Computed values

Formula & Space group & Method & Result \\
\hline
RuCo4Ni3 & Pmm2 & PBEsol+DMFT & γ$_{el}$ 112.64 mJ/(mol K²) \\
Cu$_{2}$Ni$_{4}$Zn & C2/m & DFT-r2SCAN & formation energy relative to the convex hull 48 meV/atom; cohesion energy 4.01 eV/atom; total density of states (TDOS) at E$_{F}$ 0.72 per eV per atom; Sommerfeld constant without mass enhancement 11.90 mJ/(mol K²); ρ 9.19 g/cm^3 \\
Zr4PtAu3 & Cm & DFT-r2SCAN & formation energy relative to the convex hull 25 meV/atom; cohesion energy 5.56 eV/atom; total density of states (TDOS) at E$_{F}$ 0.76 per eV per atom; Sommerfeld constant without mass enhancement 14.40 mJ/(mol K²); ρ 11.89 g/cm^3; formation energy per atom including spin-orbit coupling -0.767 eV/atom \\
NiSc$_{8}$Zn$_{2}$ & C2/m & DFT-r2SCAN & formation energy relative to the convex hull 64 meV/atom; cohesion energy 3.83 eV/atom; total density of states (TDOS) at E$_{F}$ 0.65 per eV per atom; Sommerfeld constant without mass enhancement 16.8 mJ/(mol K²); ρ 4.00 g/cm^3 \\
Ba$_{3}$N$_{3}$Ru & Cmcm & DFT-r2SCAN & formation energy relative to the convex hull 45 meV/atom; cohesion energy 4.46 eV/atom; total density of states (TDOS) at E$_{F}$ 0.18 per eV per atom; Sommerfeld constant without mass enhancement 3.01 mJ/(mol K²); ρ 6.18 g/cm^3 \\
PRu$_{2}$Sb$_{3}$ & Pm & DFT-r2SCAN & heat capacity at constant volume (50 K) 33.0 J/(mol K); heat capacity at constant volume (100 K) 85.8 J/(mol K); heat capacity at constant volume (200 K) 126.6 J/(mol K); heat capacity at constant volume (298 K) 138.6 J/(mol K); heat capacity at constant volume (600 K) 147.0 J/(mol K); heat capacity at constant volume (1000 K) 148.8 J/(mol K) \\
O$_{2}$Sc$_{2}$Te & P$\bar{3}$m1 & DFT-r2SCAN & lowest zone-centre optic mode frequency (negative when imaginary) 120.3 1/cm; directionally averaged linear coefficient of thermal expansion (CTE) at room temperature 10.73 10⁻⁶/K; in-plane (⊥ c) coefficient of linear thermal expansion at room temperature 11.22 10⁻⁶/K; linear thermal expansion coefficient parallel to the c axis at room temperature 9.764 10⁻⁶/K; Grüneisen parameter at room temperature 1.731; isobaric heat capacity C$_{p}$ at room temperature 107.50 J/(mol K) \\
Bi2SeI & R-3m & r²SCAN+rVV10 & formation energy relative to the convex hull 26 meV/atom; cohesion energy 2.65 eV/atom; total density of states (TDOS) at E$_{F}$ 0.02 per eV per atom; Sommerfeld constant without mass enhancement 0.20 mJ/(mol K²); ρ 7.32 g/cm^3; formation energy per atom including spin-orbit coupling -0.288 eV/atom \\